Calculated properties

Within r²SCAN+rVV10 shifted to the HSE06 gap, Ga$_{2}$RaTe$_{4}$ (I422) is found to have a long-wavelength limit of the optical refractive index n$_{∞}$ of 2.69, an optical dielectric constant of 7.25, a n(589 nm) of 3.07, a Δn (long-wavelength limit) of 0.253, a birefringence (λ = 589 nm) of 0.333 and an energy at which direct absorption first reaches 1 per micrometre of 2.36 eV.
La2MgO2Se2 (P-4m2) was studied in r²SCAN, where its root-mean-square displacement of La along one axis at 298 K equals 0.077 angstrom, its root-mean-square displacement of Mg along one axis at 298 K equals 0.106 angstrom, its root-mean-square displacement of O along one axis at 298 K equals 0.086 angstrom and its root-mean-square displacement of Se along one axis at 298 K equals 0.101 angstrom.
Within r²SCAN+U, CaZnFeAs$_{2}$O$_{10}$ (P$\bar{1}$) is found to have an elastic constant C$_{45}$ of 8.4 GPa, an elastic constant C$_{46}$ of -7.6 GPa and an elastic constant C$_{56}$ of -10.8 GPa.
Within r²SCAN, GaNi$_{4}$Mn (C2/m) is found to have a plasma frequency of 3.27 eV, an RMS Fermi velocity of 2.67 ×10⁵ m/s, a λ × ρ$_{0}$ of 13.1 ×10⁻¹⁶ Ω m², an ω$_{p}$,min of 2.31 eV, a largest intraband plasma frequency of 3.76 eV and a ρλ product along the best axis of 10.0 ×10⁻¹⁶ Ω m².
Sr2Pd9Al16 (Immm) was studied in r²SCAN, where its reflectivity at 450 nm equals 48 %, its reflectivity at 550 nm equals 52 %, its reflectivity at 633 nm equals 64 % and its reflectivity at 650 nm equals 66 %.
Within rev-vdW-DF2, SiP$_{2}$O$_{6}$F$_{2}$ (P$\bar{3}$) is found to have an atomic volume of 11.5 Å³ per atom.
Within r²SCAN, RbGdN$_{4}$H$_{8}$ (C2/c) is found to have a hole effective mass at 18° from the c axis of 5.2 m₀, an effective hole mass along a direction tilted 18° from the normal to the b–c plane of 8.4 m₀ and a hole effective mass along the b axis of 9.6 m₀.
Within r²SCAN, GaLaBa (P4/nmm) is found to have an electron occupation of the 5p subshell per barium atom of 5.9, an occupied Ba 5p band center relative to the Fermi level of -14.25 eV, an electron occupation of the 5d subshell per lanthanum atom of 2.3, an occupied La 5d band center relative to the Fermi level of -1.37 eV, an electron occupation of the 4f subshell per lanthanum atom of 0.1 and an occupied La 4f band center relative to the Fermi level of -0.69 eV.
Within r²SCAN+U+rVV10, TiCs$_{2}$Br$_{4}$ (I4/mmm) is found to have a ΔE$_{hull}$ of 17 meV atom⁻¹ and a theoretical density of 4.09 g/cm^3.
In$_{2}$SrSe$_{2}$S$_{2}$ (Cccm) was studied in r²SCAN+rVV10 and r²SCAN, where its electron polaron coupling constant α equals 0.924, its electron-polaron binding energy E$_{b}$ equals 26 meV, its polaron mass for electrons equals 0.30 m₀, its hole Fröhlich coupling constant equals 1.70, its E$_{bind}$ of the hole polaron equals 50 meV and its polaron mass for holes equals 1.2 m₀.
TiW$_{4}$N$_{5}$ (P$\bar{6}$m2) was studied in MACE-MPA-0 (machine-learned potential), where its lowest optical phonon frequency at Γ (imaginary shown as negative) equals 61.22 1/cm.
Within HSE, PtLiRbCl$_{6}$ (P312) is found to have a theoretical E$_{g}$ of 3.51 eV.
Within r²SCAN, Al$_{2}$Ag$_{9}$Sr$_{3}$ (Immm) is found to have an interband ε$_{2}$ at 3 eV of 3.5 and an interband ε$_{2}$ at 5 eV of 4.4.
Within r²SCAN+rVV10, Pa$_{2}$SrSe$_{6}$ (P$\bar{3}$1m) is found to have a CBM effective mass of 11.00 m₀.
Pb4S2SeTe (I-42m) was studied in DFT-LDA, where its theoretical E$_{g}$ equals 0.16 eV.
Within r²SCAN, BiSrO$_{2}$F (P2$_{1}$/m) is found to have an electron effective mass m$_{e}$* along the a direction of 0.52 m₀, a conduction-band effective mass along b of 0.58 m₀ and an out-of-plane (⊥ ab) electron effective mass m* of 28 m₀.